At the MACE-MPA-0 (machine-learned potential) level, Mg4SSeTe2 (P3m1) shows a lowest optical phonon at the zone centre (negative if imaginary) of 33.18 cm⁻¹.
According to PET-OMat-S (machine-learned potential), Mg2Os2P (P4/mbm) has a lowest optical phonon at the zone centre (negative if imaginary) of 38.84 cm⁻¹.
At the DFT-r2SCAN level, orthorhombic BaLa2O4 (Cmcm) shows a lowest optical phonon at the zone centre (negative if imaginary) of 30.60 cm⁻¹, a mean lattice thermal conductivity at 300 K of 3.463 W/(m K) and a mean lattice thermal conductivity at 300 K with a single isotope of each element of 3.467 W/(m K).
According to DFT-PBEsol, tetragonal AgBiOSe (P4/nmm) (under biaxial strain of -3% in the (110) plane) has a lowest optical phonon at the zone centre (negative if imaginary) of 41.52 cm⁻¹.
According to DFT-r2SCAN, tetragonal Cd2CuInS4 (I-42m) has a lowest optical phonon at the zone centre (negative if imaginary) of 61.50 cm⁻¹, a mean lattice thermal conductivity at 300 K of 8.061 W/(m K), a lattice thermal conductivity across the c axis at 300 K of 8.021 W/(m K), a lattice thermal conductivity along the c axis at 300 K of 8.141 W/(m K) and a mean lattice thermal conductivity at 300 K with a single isotope of each element of 8.184 W/(m K).
According to Stillinger-Weber (force field), rhombohedral Cd3HgZnS5 (R3m) has a lowest optical phonon at the zone centre (negative if imaginary) of 46.42 cm⁻¹.
According to DFT-HSE06, tetragonal Mg3Y4Al (P4/mmm) has a lowest optical phonon at the zone centre (negative if imaginary) of 72.97 cm⁻¹.
When SrP2O6 (amorphous) is measured, the refractive index is 1.5614 (at 546 nm). According to r²SCAN+D4, SrP2O6 (P-31m) has a lowest optical phonon at the zone centre (negative if imaginary) of 136.8 cm⁻¹, a mean electronic relative permittivity of 2.989, a long-wavelength refractive index (mean over directions) of 1.729 and a birefringence (extraordinary less ordinary index) of -0.051.
According to EAM (force field), B2 PdAl (Pm-3m) (+2.4% biaxial strain in the (001) plane) has a lowest optical phonon at the zone centre (negative if imaginary) of 205.1 cm⁻¹.
According to GFN1-xTB (tight binding), trigonal Mo3S3Se2Te (P3m1) (uniaxially strained by +1.6% along [1-100], zero transverse strain) (remark: doubtful: it relaxed to a cell whose proportions differ from the given one's by over 8%) has a lowest optical phonon at the zone centre (negative if imaginary) of 17.72 cm⁻¹.
According to DFT-PBEsol, Be2Cd2Se3S (Cm) has a lowest optical phonon at the zone centre (negative if imaginary) of 38.31 cm⁻¹, a mean electronic relative permittivity of 6.793 and a long-wavelength refractive index (mean over directions) of 2.606.
At the DFT-r2SCAN level, hexagonal BaMgPH (P6_3mc) (under biaxial strain of -1% in the (0001) plane) shows a lowest optical phonon at the zone centre (negative if imaginary) of 67.97 cm⁻¹, a mean electronic relative permittivity of 6.095 and a long-wavelength refractive index (mean over directions) of 2.469.
According to DFT-PBEsol, monoclinic Nb2V2Si3 (C2/m) has a lowest optical phonon at the zone centre (negative if imaginary) of 119.4 cm⁻¹.
At the DFT-PBEsol level, Cu2SiO4 (I-42d) (+0.8% biaxial strain in the (001) plane) (remark: doubtful) shows a lowest optical phonon at the zone centre (negative if imaginary) of 86.49 cm⁻¹.
According to DFT (LDA), Sr2TeBr2 (R-3m) (+2.25% uniaxial strain along [0001]) has a lowest optical phonon at the zone centre (negative if imaginary) of 54.78 cm⁻¹.
According to PET-OMAD-S (machine-learned potential), LaAuGa6 (P4/mmm) (at 15 GPa) has a lowest optical phonon at the zone centre (negative if imaginary) of 20.95 cm⁻¹.
According to DFT-PBEsol, Cd4Hg2S3TeSe2 (Cm) (-3.6% biaxial strain in the (001) plane) has a lowest optical phonon at the zone centre (negative if imaginary) of 18.58 cm⁻¹.
At the DFT-r2SCAN level, tetragonal Al8NP7 (P-4m2) shows a lowest optical phonon at the zone centre (negative if imaginary) of 134.0 cm⁻¹, a mean lattice thermal conductivity at 300 K of 54.13 W/(m K), a lattice thermal conductivity across the c axis at 300 K of 54.49 W/(m K), a lattice thermal conductivity along the c axis at 300 K of 53.42 W/(m K) and a mean lattice thermal conductivity at 300 K with a single isotope of each element of 54.14 W/(m K).
According to SevenNet-l3i5+D3(BJ) (machine-learned potential), tetragonal Ba2ZnO2ClBr (I4mm) has a lowest optical phonon at the zone centre (negative if imaginary) of 66.07 cm⁻¹.
According to revPBE0, rhombohedral WMoO6 (R3m) (P = 2 GPa) has a lowest optical phonon at the zone centre (negative if imaginary) of -32.27 cm⁻¹.
At the MACE-MPA-0 (machine-learned potential) level, hexagonal Ti3Ir2NiAl3 (P-62m) (under biaxial strain of +3% in the (0001) plane) shows a lowest optical phonon at the zone centre (negative if imaginary) of 60.51 cm⁻¹.
At the MACE-MPA-0 (machine-learned potential) level, MgScRuCu (F-43m) shows a lowest optical phonon at the zone centre (negative if imaginary) of 125.8 cm⁻¹.
At the PET-OMAD-S (machine-learned potential) level, monoclinic Hf2ZrTe3H6 (Cm) shows a lowest optical phonon at the zone centre (negative if imaginary) of 119.8 cm⁻¹.
According to DFT-PBEsol, Ti2InP (P63/mmc) has a lowest optical phonon at the zone centre (negative if imaginary) of 67.22 cm⁻¹.